Computed values

Calculations on B2 ScIr (Pm-3m) with PET-OMATPES (a learned potential that was trained on r²SCAN), at its own relaxed structure and not DFT's yield a volume of the conventional unit cell of 33.32 Å³ and a number of atoms in the cell of 2.

Calculations on ordered Sc<sub>0.5</sub>Ga<sub>0.5</sub>N (R-3m) with GGA-PBE yield a volume of the conventional unit cell (hexagonal axes, 12 atoms) of 128.1 Å³.

Calculations on BCuHgSe<sub>4</sub>Zn (C2) with MACE-MPA-0 (machine-learned potential) yield a unit cell volume (16 atoms) of 350.0 Å³.

Calculations on intermetallic Pd<sub>3</sub>Au<sub>3</sub>Sn<sub>2</sub> (Pmm2) with GGA-PBE yield a volume of the conventional unit cell (Z = 1) of 145.1 Å³.

With GFN1-xTB (tight binding), we obtain for the cobalt platinum nickel silicide Co<sub>2</sub>PtNiSi<sub>4</sub> (Pm) (remark: doubtful: it relaxed to a cell whose proportions differ from the given one's by over 8%) a conventional cell volume (8 atoms) of 107.6 Å³.

With GGA-PBEsol, we obtain for intermetallic Y<sub>3</sub>ZnCu<sub>2</sub> (P4/mmm) a volume of the unit cell (Z = 1) of 123.8 Å³ and a volume per atom of 20.63 Å³.

Calculations on intermetallic Ta<sub>3</sub>ReRu (P4/mmm) with r²SCAN yield a unit-cell volume of 163.7 Å³ and a number of atoms in the cell of 10.

Calculations on GaInNSb (P3m1) with GGA-PBE yield a unit cell volume of 89.79 Å³ and a number of formula units Z of 1.

Calculations on intermetallic Zr<sub>5</sub>Al (Cmmm) with r²SCAN yield a volume of the unit cell (12 atoms) of 262.1 Å³.

With r²SCAN, we obtain for the hafnium vanadium nitride HfV<sub>2</sub>N<sub>3</sub> (P2/c) a unit cell volume of 121.2 Å³, a number of atoms in the cell of 12 and a volume per atom of 10.10 Å³.

With r²SCAN+U, we obtain for Cu2Ti3W(PO4)6 (P1) a unit cell volume of 462.6 Å³, a number of formula units Z of 1 and a volume per atom of 12.85 Å³.

Calculations on Ba3VO5 (I4/mcm) with r²SCAN+U yield a conventional cell volume of 628.2 Å³, a number of atoms in the cell of 36 and a volume per atom of 17.45 Å³.

With r²SCAN+U, we obtain for the manganese gold fluoride MnAuF<sub>5</sub> (P4/mmm) a unit cell volume (Z = 1) of 124.0 Å³.

Calculations on the lead tin iodide PbSnI<sub>6</sub> (R3) with PET-OMat-S+D3(BJ) (machine-learned potential) yield a volume of the conventional unit cell (hexagonal axes) of 982.7 Å³ and a number of atoms in the cell of 24.

With PET-MAD-S 1.6 (machine-learned potential), we obtain for Al<sub>3</sub>GaP<sub>2</sub>Sb<sub>2</sub> (P-4m2) a unit cell volume of 196.4 Å³ and a number of formula units Z of 1.

Calculations on ordered Ba<sub>0.75</sub>Sr<sub>0.25</sub>O<sub>2</sub> (Fmmm) with r²SCAN yield a cell volume V (48 atoms) of 836.6 Å³.

With TPSS, we obtain for Ca4GeTe2S3 (C2) a cell volume of 531.6 Å³ and a number of formula units Z of 2.

With PET-MAD-S 1.6 (machine-learned potential), we obtain for intermetallic TaMo<sub>3</sub> (P4/nmm) a unit cell volume (Z = 2) of 130.1 Å³.

With LDA, we obtain for GaAlN2 (P3m1) a cell volume of 42.82 Å³ and a number of formula units Z of 1.

Calculations on the molybdenum cadmium indium fluoride MoCdInF<sub>6</sub> (P312) with HISS yield a cell volume V (Z = 1) of 170.1 Å³.

With PET-OMat-S (machine-learned potential), we obtain for the calcium bismuth oxide Ca<sub>4</sub>Bi<sub>2</sub>O (I4/mmm) a conventional cell volume of 378.4 Å³ and a number of formula units Z of 2.

Calculations on Br<sub>4</sub>Cl<sub>2</sub>KMgSb (C2) with PET-OMat-S (machine-learned potential) yield a conventional cell volume of 621.1 Å³ and a number of formula units Z of 2.

Calculations on rock-salt CTi with optB88-vdW yield a volume of the unit cell of 82.00 Å³ and a number of atoms in the cell of 8.

With TPSS, we obtain for NiAs-type SnCu (P63/mmc) a volume of the conventional unit cell (Z = 2) of 74.62 Å³.

With r²SCAN, we obtain for CaMg4Zn2 (P42/mnm) a volume of the conventional unit cell (Z = 2) of 312.2 Å³ and a volume per atom of 22.30 Å³.

With rVV10, we obtain for HfH2S2 (C2/m) a cell volume V of 189.1 Å³ and a number of atoms in the cell of 10.

Calculations on the aluminum vanadium oxide AlVO<sub>4</sub> (P2/c) with GGA-PBEsol yield a volume of the unit cell of 109.4 Å³ and a number of atoms in the cell of 12.

With GGA-PBEsol, we obtain for AtBaNaO<sub>6</sub>Sr (F-43m) a volume of the unit cell of 587.1 Å³ and a number of atoms in the cell of 40.

With r²SCAN+U, we obtain for the magnesium titanium oxide MgTi<sub>3</sub>O<sub>4</sub> (Cm) a unit cell volume of 859.2 Å³, a number of atoms in the cell of 80 and a volume per atom of 10.74 Å³.

With r²SCAN+U, we obtain for the lithium nickel iron oxide Li<sub>2</sub>NiFe<sub>2</sub>O<sub>5</sub> (P-1) a unit-cell volume (Z = 2) of 181.6 Å³.

Calculations on B2 AlCo (Pm-3m) with HSE06+D3 yield a cell volume V of 22.38 Å³, a number of formula units Z of 1 and a volume per atom of 11.19 Å³.

Calculations on the zinc beryllium selenide ZnBe<sub>4</sub>Se<sub>5</sub> (I-4) with r²SCAN+rVV10 yield a volume of the unit cell of 360.4 Å³ and a number of formula units Z of 2.